According to LAK, MoVAl (I4mm) has a conventional cell volume (Z = 2) of 90.85 Å³.

According to PBEsol, fcc Ti has a conventional cell volume (4 atoms) of 66.93 Å³ and a volume per atom of 16.73 Å³.

According to PBEsol+D3(BJ), α-Sn has a conventional cell volume of 271.7 Å³ and a number of atoms in the cell of 8.

At the r²SCAN level, CoIrGe2 (P2_1/m) shows a conventional cell volume (8 atoms) of 115.4 Å³.